Calculated properties

Calculations on neutral V_S in 2H-molybdenum disulfide (P63/mmc) (S-rich limit) with r2SCAN+rVV10 yield an energy of formation with atoms fixed at their unrelaxed positions of 3.27 eV and a change in total magnetic moment of 0.0 μ_B.
Calculations on a neutral Cr vacancy in Sc2CrFe3 (P63/mmc) (Cr-rich) with r²SCAN yield an energy of formation with atoms fixed at their unrelaxed positions of 1.71 eV and a change in total magnetic moment of 1.3 μ_B.